* PtNa2H6 (space group Fm-3m), Sr incorporated on the Na sublattice: HSE06 (+/0) level relative to the valence band maximum 4.48 eV, donor ionization energy (+/0) 0.13 eV
* Sr3Ge2B6O16 (space group P-1), antisite Ge on the B sublattice, Wyckoff position 2i (0.27, 0.74, 0.3): HSE06 (+/-) level relative to the valence band maximum 4.10 eV, (+/-) level's depth below the conduction band minimum 2.50 eV
* GaN, complex of a vacant Ga site and O incorporated on the N sublattice: r2SCAN (+/0) level relative to the valence band maximum 0.23 eV, acceptor ionization energy (0/-) 0.99 eV, (-/2-) level relative to the valence band maximum 1.36 eV
* Sr3CaHf4O12 (space group Pm), interstitial H: r2SCAN with HSE06 band edges (+/-) level relative to the valence band maximum 4.14 eV, (+/-) level's depth below the conduction band minimum 1.77 eV
* amorphous Al2SiO5, In on Al's site, mean over sites: HSE06 (remark: this method failed its lab check; a learned potential made the glass; HSE06 spreads holes too much in silica) acceptor ionization energy (0/-) 4.64 eV, (0/-) level's depth below the conduction band minimum 1.10 eV, (-/2-) level relative to the valence band maximum 4.13 eV, (-/2-) level's depth below the conduction band minimum 1.61 eV, (0/2-) level relative to the valence band maximum 4.39 eV, (0/2-) level's depth below the conduction band minimum 1.35 eV
* Ta2MgBa3O9 (space group P-3m1), vacant Ba site, crystallographic site 2d, x/a = 1/3, y/b = 2/3, z/c = 0.34: r2SCAN with HSE06 band edges (remark: further charges may be stable) (2+/-) level relative to the valence band maximum 0.35 eV, (2+/-) level's depth below the conduction band minimum 4.50 eV, (-/2-) level relative to the valence band maximum 0.88 eV, (-/2-) level's depth below the conduction band minimum 3.98 eV
* La3BO3N2 (space group Pnma), antisite N on the O sublattice, 4c lattice site at (0.4, 0.25, 0.42) in reduced coordinates: HSE06 acceptor ionization energy (0/-) 0.68 eV, (0/-) level's depth below the conduction band minimum 1.47 eV
* ferroelectric orthorhombic HfO2, K at an interstitial site: HSE06 (remark: further charges may be stable) (+/0) level relative to the valence band maximum 4.77 eV, donor ionization energy (+/0) 1.31 eV
* NaPO3NH3 (space group P63), vacant H site: HSE06 (+/0) level relative to the valence band maximum 1.60 eV, donor ionization energy (+/0) 5.46 eV, acceptor ionization energy (0/-) 2.20 eV, (0/-) level's depth below the conduction band minimum 4.87 eV
* α-Al2O3 (space group R-3c), C on Al's site next to Mg on Al's site: HSE06 (3+/2+) level relative to the valence band maximum 0.08 eV, (3+/2+) level's depth below the conduction band minimum 8.03 eV, (2+/+) level relative to the valence band maximum 0.57 eV, (2+/+) level's depth below the conduction band minimum 7.54 eV, (+/0) level relative to the valence band maximum 0.98 eV, donor ionization energy (+/0) 7.12 eV
* amorphous N0.5714Si0.4286, Br at an interstitial site, site-averaged: r2SCAN (remark: the same calculation in HSE06 failed its lab check in oxides; a learned potential made the glass) (+/0) level relative to the valence band maximum 0.53 eV, acceptor ionization energy (0/-) 0.66 eV, (+/-) level relative to the valence band maximum 0.60 eV
* bixbyite In2O3 (space group Ia-3), complex of Zn incorporated on the In sublattice and Mg incorporated on the In sublattice: r2SCAN (remark: the host may rearrange around Mg_In–Zn_In(+1)) (+/0) level relative to the valence band maximum 0.23 eV
* AlGaO3 (space group R32), vacant Ga site: HSE06 (remark: further charges may be stable) (-/2-) level relative to the valence band maximum 1.77 eV, (-/2-) level's depth below the conduction band minimum 4.26 eV, (2-/3-) level relative to the valence band maximum 2.08 eV, (2-/3-) level's depth below the conduction band minimum 3.95 eV
* Ta2O5 (space group Cm), Ti on Ta's site, site 2a at 0.48 0 0.45: HSE06 (-/2-) level relative to the valence band maximum 4.10 eV, (-/2-) level's depth below the conduction band minimum 0.53 eV
* Sn2Lu2O7 (space group Fd-3m), vacant O site, Wyckoff site 48f, x = 0.41, y = 0.12, z = 0.12: HSE06 (remark: further charges may be stable) (2+/0) level relative to the valence band maximum 2.51 eV, (2+/0) level's depth below the conduction band minimum 1.90 eV
* SnBeAg2S4 (space group I-4), Sb incorporated on the Sn sublattice: r2SCAN with HSE06 band edges (+/0) level relative to the valence band maximum 1.19 eV, donor ionization energy (+/0) 0.89 eV, acceptor ionization energy (0/-) 1.62 eV, (0/-) level's depth below the conduction band minimum 0.45 eV
* NbLaBa2O6 (space group C2/m), vacant Nb site: r2SCAN with HSE06 band edges (3+/2+) level relative to the valence band maximum 1.08 eV, (3+/2+) level's depth below the conduction band minimum 3.50 eV, (-/3-) level relative to the valence band maximum 2.04 eV, (-/3-) level's depth below the conduction band minimum 2.54 eV
* In3YS6 (space group P21/m), Zr incorporated on the Y sublattice: r2SCAN with HSE06 band edges (remark: further charges may be stable) (+/0) level relative to the valence band maximum 1.97 eV, donor ionization energy (+/0) 0.01 eV
* 2H-WSe2 (space group P63/mmc), C at an interstitial site: r2SCAN+rVV10 with HSE06 band edges acceptor ionization energy (0/-) 0.74 eV, (0/-) level's depth below the conduction band minimum 0.76 eV, (-/2-) level relative to the valence band maximum 1.10 eV, (-/2-) level's depth below the conduction band minimum 0.40 eV
* CuYS2 (space group Pnma), vacant Cu site: r2SCAN with HSE06 band edges acceptor ionization energy (0/-) 0.06 eV, (0/-) level's depth below the conduction band minimum 2.61 eV
* Bi2NdO4I (space group P4/mmm), vacant I site: DD-RSH-CAM (remark: 4f levels left out) (+/0) level relative to the valence band maximum 2.45 eV, donor ionization energy (+/0) 0.00 eV
* Zr3Ca2O8 (space group C2/m), Zr self-interstitial: DD-RSH-CAM (4+/3+) level relative to the valence band maximum 4.82 eV, (4+/3+) level's depth below the conduction band minimum 2.20 eV, (+/0) level relative to the valence band maximum 5.89 eV, donor ionization energy (+/0) 1.13 eV
* orthorhombic AgCsCl2, F incorporated on the Cl sublattice, 4c lattice site at (0, 0.72, 0.25) in reduced coordinates: r2SCAN+rVV10 with HSE06 band edges (+/0) level relative to the valence band maximum 0.69 eV, donor ionization energy (+/0) 3.10 eV, (0/2-) level relative to the valence band maximum 3.01 eV, (0/2-) level's depth below the conduction band minimum 0.78 eV
* AgBi3O10P2 (space group P1), vacant O site, on the 1a site, fractional coordinates 0.82, 0.35, 0.01: DD-RSH-CAM (remark: further charges may be stable) (2+/0) level relative to the valence band maximum 3.08 eV, (2+/0) level's depth below the conduction band minimum 1.98 eV
* ZnSr2O3 (space group Pnma), Pr incorporated on the Sr sublattice, 4c lattice site at (0.09, 0.25, 0.22) in reduced coordinates: HSE06 (remark: 4f levels left out) (+/0) level relative to the valence band maximum 4.27 eV, donor ionization energy (+/0) 0.03 eV
* Zn4P6ON12 (space group I-43m), vacant N site: HSE06 (remark: further charges may be stable) (+/-) level relative to the valence band maximum 2.98 eV, (+/-) level's depth below the conduction band minimum 1.65 eV
* ZnCdMg2O4 (space group I-42m), vacant Zn site: DD-RSH-CAM (-/2-) level relative to the valence band maximum 3.42 eV, (-/2-) level's depth below the conduction band minimum 1.14 eV
* amorphous ZrO2, Re on Zr's site, mean over sites: r2SCAN (remark: the same calculation in HSE06 failed its lab check; a learned potential made the glass) (3+/2+) level relative to the valence band maximum 1.20 eV, (2+/+) level relative to the valence band maximum 1.95 eV, (+/0) level relative to the valence band maximum 2.41 eV, acceptor ionization energy (0/-) 3.30 eV
* Nb2Li8O9 (space group P-1), antisite Li on the Nb sublattice, Wyckoff position 2i (0.14, 0.12, 0.86): r2SCAN with HSE06 band edges (remark: further charges may be stable) (2-/3-) level relative to the valence band maximum 2.69 eV, (2-/3-) level's depth below the conduction band minimum 2.25 eV, (3-/4-) level relative to the valence band maximum 3.20 eV, (3-/4-) level's depth below the conduction band minimum 1.74 eV
* Rh2BaSi9 (space group C2/c), H at an interstitial site: HSE06 (+/0) level relative to the valence band maximum 0.34 eV, donor ionization energy (+/0) 0.00 eV
* SnZnAg2Te4 (space group I-4), vacant Sn site: HSE06 (remark: further charges may be stable) (2+/0) level relative to the valence band maximum 0.26 eV, (2+/0) level's depth below the conduction band minimum 0.62 eV, (0/2-) level relative to the valence band maximum 0.78 eV, (0/2-) level's depth below the conduction band minimum 0.10 eV
* M-TaYO4, Mg incorporated on the Y sublattice: DD-RSH-CAM (3+/2+) level relative to the valence band maximum 1.77 eV, (3+/2+) level's depth below the conduction band minimum 5.21 eV, (2+/-) level relative to the valence band maximum 1.81 eV, (2+/-) level's depth below the conduction band minimum 5.17 eV